At the hybrid DFT (HSE06) level, the Ge_Si defect in V₂LaSi₂C (P4/mmm) (1 in every 8 substituted) shows a DOS within ~0.4 eV of EF of 0.386 states/eV per atom.
According to DFT (r2SCAN), Cr₃Hf₂Si₄ (P2₁/c) has a DOS(EF) (with SOC) of 0.31 per eV per atom and a SOC-corrected cohesive energy of 5.09 eV atom⁻¹.